Simulation summary

Formula & Theory & Remark & Lattice vibrational entropy at 300 K [k_B per atom] & Zero-point vibrational energy [meV per atom] \\
\hline
amorphous C76H24 at 2.646 g/cm³ & r2SCAN+rVV10 & a learned potential made the glass; the glass is under strong stress & 0.443 & 212 \\
amorphous Fe79B16C5 & r2SCAN & a learned potential made the glass & 2.96 & 49.6 \\
a-Ti-Nb-O (cation ratio Ti:Nb = 57:43) & r2SCAN+rVV10 & a learned potential made the glass & 2.19 & 73.4 \\
Co-Fe-Hf metallic glass (15 at.% Fe and 11 at.% Hf, balance Co) & r2SCAN & a learned potential made the glass & 3.75 & 34.6 \\
a-Ta-Ga-Ti-O (cation ratio Ta:Ga:Ti = 38:37:25) & r2SCAN+rVV10 & a learned potential made the glass & 2.32 & 72.7 \\
Ni-Fe-Cu metallic glass (34 at.% Fe and 6 at.% Cu, balance Ni) & r2SCAN & a learned potential made the glass; some cells are partly ordered & 3.67 & 35.7 \\
a-Si-Li-B-O (cation ratio Si:Li:B = 51:33:16) & r2SCAN+rVV10 & a learned potential made the glass & 1.73 & 102 \\
a-Si26.8Zr9.3B2.7O30.6N30.6 & r2SCAN+rVV10 & a learned potential made the glass & 1.59 & 101 \\
a-Si-Al-B-O (cation ratio Si:Al:B = 81:12:7) & r2SCAN+rVV10 & a learned potential made the glass; the cells have voids & 1.71 & 105 \\
amorphous Si50B21La17Sr12 oxide & r2SCAN+rVV10 & a learned potential made the glass & 2.06 & 95.3 \\
amorphous Si36Al35Hf29 oxynitride with 20% N & r2SCAN+rVV10 & a learned potential made the glass & 1.83 & 89.8 \\
a-Sb-Te-Se-In (18 at.% Te, 14 at.% Se and 11 at.% In, balance Sb) & r2SCAN+rVV10 & a learned potential made the glass & 5.80 & 18.4 \\
a-Hf19.7Zr11.3Al4.2O57.6N7.1 & r2SCAN+rVV10 & a learned potential made the glass & 2.32 & 70.2 \\
a-Si0.581N0.419:H (26 at.% H, ρ = 1.986 g/cm³) & r2SCAN+rVV10 & a learned potential made the glass & 1.42 & 130 \\
Ni-Au-B metallic glass (22 at.% Au and 17 at.% B, balance Ni) & r2SCAN & a learned potential made the glass; the alloy has partly unmixed & 3.75 & 40.9 \\
Mn-Co-B metallic glass (40 at.% Co and 19 at.% B, balance Mn) & r2SCAN & a learned potential made the glass & 3.16 & 46.6 \\
a-Si-Ba-O (cation ratio Si:Ba = 95:5) & r2SCAN+rVV10 & a learned potential made the glass & 1.74 & 103 \\
amorphous Fe76B12Hf12 & r2SCAN & a learned potential made the glass & 3.44 & 41.8 \\
a-Hf-Ta-O (cation ratio Hf:Ta = 69:31) & r2SCAN+rVV10 & a learned potential made the glass & 2.42 & 69.4 \\
amorphous Fe50Sn50 & r2SCAN & a learned potential made the glass; the alloy has partly unmixed & 4.80 & 25.9 \\
Zr-B-La metallic glass (19 at.% B and 14 at.% La, balance Zr) & r2SCAN & a learned potential made the glass & 4.31 & 34.1 \\
amorphous Ti88Y12 oxide & r2SCAN+rVV10 & a learned potential made the glass & 2.09 & 73.4 \\
a-Si-B-Ge-O (cation ratio Si:B:Ge = 64:30:6) & r2SCAN+rVV10 & a learned potential made the glass; the cells have voids & 1.71 & 110 \\
Co-P metallic glass (23 at.% P, balance Co) & r2SCAN & a learned potential made the glass & 3.32 & 41.6 \\